Task: estimate the r²SCAN+rVV10 result for tantalum heminitride (space group P-31m, #162).
Answer: resistivity times mean free path 16.6 10⁻¹⁶ Ω m², resistivity times mean free path, along the best axis 10.3 10⁻¹⁶ Ω m², resistivity times mean free path, along the worst axis 23.9 10⁻¹⁶ Ω m² and spin polarisation of the current, negative for the minority spin 0.00 %

Q: What does r2SCAN meta-GGA give for AcMnIO<sub>6</sub> (space group P312, #149)?
A: The largest spin moment within a sphere is 4.18 μB.

Task: estimate the r²SCAN+U result for Ti<sub>15</sub>VO<sub>24</sub> (space group P1, #1).
Answer: elastic constant (C45) 1.7 GPa, elastic constant (C46) -1.5 GPa and elastic constant (C56) -12.8 GPa

Task: estimate the r²SCAN+rVV10 result for the L21 Co<sub>2</sub>FeSi(100)/orthorhombic SiS<sub>2</sub>(010) interface.
Answer: shortest distance across 2.22 Å and interface dipole -1.25 eV

Q: What does r²SCAN+rVV10 give for the hexagonal CaAgAs(10-10)/hexagonal MoS<sub>2</sub>(0001) interface?
A: The work of separation is 0.67 J/m², the shortest distance across is 2.87 Å and the interface dipole is -1.36 eV.

Task: estimate the r²SCAN+rVV10 result for the cubic TiRu(111)/hexagonal C(0001) interface.
Answer: work of separation 1.26 J/m², shortest distance across 2.28 Å and contact potential -0.06 eV

Task: estimate the r2SCAN meta-GGA result for SrCa<sub>3</sub>Ni (space group Pm-3m, #221).
Answer: permittivity at 633 nm (ε1) -6.7 and permittivity at 633 nm (ε2) 9.0

Q: What does r2SCAN meta-GGA give for Ti<sub>2</sub>Fe<sub>3</sub>Ge<sub>2</sub> (space group R3m, #160)?
A: The states at the Fermi level is 0.23 per eV per atom.

Task: estimate the PET-MAD-S 1.6 (machine-learned potential) result for Rb2HfBr6 (space group Fm-3m).
Answer: bulk modulus 13 GPa

Task: estimate the r2SCAN meta-GGA result for a (11-20)-oriented Cu<sub>3</sub>MgFe<sub>2</sub>O<sub>8</sub> surface (space group R-3m, #166) (half a layer of Cu<sub>2</sub>O<sub>4</sub> termination above CuMgFe<sub>2</sub>O<sub>4</sub>).
Answer: outer atoms move out from slab middle (Cu) -0.47 Å

Task: estimate the r2SCAN meta-GGA result for ScTi<sub>2</sub>B<sub>6</sub> (space group P6/mmm, #191).
Answer: shear modulus 250 GPa, Young's modulus 555 GPa, Poisson ratio 0.11, density 4.22 g/cm³, hydrostatic bulk modulus 234 GPa and universal anisotropy index 0.13

Task: estimate the r²SCAN+rVV10 result for Rb<sub>3</sub>Pm<sub>3</sub>PaS<sub>8</sub> (space group R-3m, #166).
Answer: hole mass (in the ab plane) 41 m_e